Q: What does r2SCAN+rVV10 give for PbRb2Sn (C2/c)?
A: The formation energy is -0.3 eV atom⁻¹.

Q: What does DFT (r2SCAN) give for CoGaLa4 (C2/c)?
A: The local magnetic moment on Co is 0.83 Bohr magnetons and the local magnetic moment on Ga is -0.03 Bohr magnetons.

Task: estimate the PET-OMAD-S (machine-learned potential) result for C6Mo3TiV2 (P3m1).
Answer: atomic volume 10 Å3/atom

Q: What does r2SCAN+rVV10 give for a hexagonal Si3N4(10-10)/GeSb2Te4(0001) stack?
A: The ideal work of separation (W_sep) is 0.77 J/m2, the minimum distance across the interface d_min is 2.18 Å and the interface dipole is 1.94 eV.